formula; symmetry; functional; electron effective mass in the ab plane [m_e]
Rb2TcBrCl5; I4mm; r2SCAN+rVV10; 1.8